Simulation summary

crystal; space group; case; method; remark; result; measured
Cu6AgGa6; Immm; -; r2SCAN; -; "electric field gradient Vzz at Ag -0.73 ×10²¹ V/m²; Ag quadrupolar asymmetry parameter ηQ 0.17"; -
PdCdMgF6; #163; -; r2SCAN; -; net magnetization 0.00 μB/atom; -
Zr5Te; #12; -; PBEsol; -; Debye temperature derived from elastic moduli 220.8 K; -
Ga9Cu2Ca3; #71; -; r2SCAN; -; "average Bader volume of Ca 13.5 Å^3; average Bader volume of Cu 16.2 Å^3; average Bader volume of Ga 20.1 Å^3"; -
La2O3; -; Zn migration by the interstitial mechanism, hexagonal, charge +2; HSE06; "The lowest form's or the saddle's largest moves, in the smaller cell and then in HSE06, add up to over 0.8 Å, so HSE06's value is less sure; this method missed its lab check"; diffusion barrier in the (0 0 1) plane 0.27 eV; -
AlZn3Sr3; #12; -; r2SCAN; -; bulk modulus B0 31 GPa; -
MgHg2PbTeS3; #1; -; PET-MAD-S 1.6 (machine-learned potential); -; Debye temperature derived from elastic moduli 140.4 K; -
NbAlPb2O6; #25; -; r2SCAN; -; ΔEf -2.40 eV atom⁻¹; -
Mn3CdCl8; #166; -; r2SCAN+U+rVV10; -; max. atomic-sphere spin moment ms 4.51 μB; -
Al3Ni6Si; #11; -; r2SCAN; -; "hyperbolic spectral bandwidth Δ(ħω) 0.00 eV; average interband dielectric loss factor ε″ over the 800–2500 nm band 26"; -
NbTa5; #65; -; r2SCAN; -; "real part of the dielectric constant at a wavelength of 633 nm -3.9; absorptive part ε2 of the complex permittivity for 633 nm light 7.2"; -
IrScLi2O6; #14; -; r2SCAN; -; abs(m_spin) on Ir (SOC) 0.57 μB; -
Nb2Mn4O9; #9; -; r2SCAN+U; -; "formation energy relative to the convex hull 19 meV atom⁻¹; mass density 5.21 g cm⁻³"; Nb2Mn4O9 (P-3c1): density 5.19 g/cm³ (298 K, X-ray density)
Sr2P2S6; #14; evaluated at temperature T = 600 K; r2SCAN; -; "lattice thermal conductivity κL 0.91 W/mK; lattice contribution to thermal conductivity in the isotopically pure limit 0.91 W/mK; lattice thermal conductivity at a grain size of 100 nm 0.75 W/mK; thermal diffusivity of the lattice 0.55 mm²/s; isochoric heat capacity per unit volume 1.64 MJ/(m³ K); heat-capacity-weighted relative anharmonic linewidth (% of phonon frequency) 5.2"; -
Ni7Co; #225; -; r2SCAN; -; "minimum Co–Ni interatomic distance 2.46 angstrom; smallest nickel–nickel separation d_min 2.46 angstrom"; -
SrNi4B; P6/mmm; -; r2SCAN; -; "CIELAB lightness 79; color coordinate a* 0.00; yellowness (b*) 3; chroma (C*ab) 3"; -
Ba3V4O13; C2/c; -; r2SCAN; -; "C11 99.5 GPa; C12 39.0 GPa; C13 38.7 GPa; C22 65.5 GPa; C23 35.5 GPa; C33 56.4 GPa"; -
NiCu2Ag2; Cm; -; PBEsol; -; ΔEf 0.15 eV atom⁻¹; -
Na2GeO3 (sodium germanate); #144; -; PBEsol; -; net magnetization 0.00 μB/atom; -
Heusler AlNbCo2; #225; -; r2SCAN, harmonic; -; "highest phonon frequency calculated with r2SCAN 356 cm-1; min. cell-doubling phonon freq. (r2SCAN, imaginary as negative) 141 cm-1; r2SCAN ratio of the top to the bottom of the first phonon gap (1 if gapless) 1.29; r2SCAN harmonic volumetric specific heat at 298 K 2.85 MJ/(m³·K)"; -
C14H14O3P2S; #2; -; r2SCAN+rVV10 shifted to the HSE06 gap; -; "photon energy at which the direct absorption coefficient reaches 1 μm⁻¹ 4.39 eV; calculated absorption onset relative to the band gap 0.05 eV; photon energy at which the direct absorption coefficient reaches 10 μm⁻¹ 5.23 eV; α_dir(589 nm) 0.00 per μm; ideal solar conversion efficiency of a 0.5 micron thick PV cell without phonon-assisted absorption 0.0 %"; -
AgSr2Br5; #15; -; r2SCAN+rVV10; -; "formation energy relative to the convex hull 0.0 meV atom⁻¹; cohesion energy 3.74 eV atom⁻¹; mass density 4.84 g cm⁻³"; -
Mg4PbSeTe4; #139; -; LAK; -; calculated band gap 0.95 eV; -
Y3K4SbSe8; #166; -; r2SCAN+rVV10; -; "u_rms,∥c(Se, 298 K) 0.099 angstrom; √⟨u_⊥c²⟩ of Se at 298 K 0.098 angstrom"; -
UO2Br; #63; uniaxially strained by +2.4% along [100], zero transverse strain; HSE06+D3(BJ); -; "largest atomic spin magnetic moment 0.864 μB; energy relative to the unstrained structure 14.04 meV atom⁻¹; uniaxial stress (+ tensile, − compressive) 9.058 GPa"; -
Fe4MnTa; #216; -; r2SCAN; -; "CIELAB lightness 82; color coordinate a* 0.00; yellowness (b*) 6; chroma (C*ab) 6"; -
Cu5O10As2; #2; -; r2SCAN shifted to the HSE06 gap; -; "photon energy at which the direct absorption coefficient reaches 1 μm⁻¹ 3.30 eV; calculated absorption onset relative to the band gap 0.22 eV; photon energy at which the direct absorption coefficient reaches 10 μm⁻¹ 3.38 eV; α_dir(589 nm) 0.00 per μm; ideal solar conversion efficiency of a 0.5 micron thick PV cell without phonon-assisted absorption 2.1 %"; -
C14H6CrO6S; P-1; -; r2SCAN+rVV10 shifted to the HSE06 gap; -; "long-wavelength refractive index 2.06; ε∞ 4.23; refractive index at a wavelength of 589 nm 2.43; long-wavelength birefringence 0.516; birefringence at 589 nm 1.186; photon energy at which the direct absorption coefficient reaches 1 μm⁻¹ 2.26 eV"; -
Ba(OH)Br·2H2O; #129; -; r2SCAN+rVV10 shifted to the HSE06 gap; -; "photon energy at which the direct absorption coefficient reaches 1 μm⁻¹ 6.50 eV; calculated absorption onset relative to the band gap 0.19 eV; photon energy at which the direct absorption coefficient reaches 10 μm⁻¹ 7.17 eV; α_dir(589 nm) 0.00 per μm; ideal solar conversion efficiency of a 0.5 micron thick PV cell without phonon-assisted absorption 0.0 %"; -
As5Te7I; Cm; -; r2SCAN+rVV10; -; valence-band separation Ev1 − Ev2 0.30 eV; -
PdPt2; #139; -; EAM (force field); -; V/N 14.9 Å³/atom; -
ordered In0.5Ga0.5P0.25Sb0.75; #156; using the In2Ga2AsSb3 cell parameters; PBEsol; -; lowest zone-center optical phonon frequency (negative if imaginary) 28.50 cm-1; -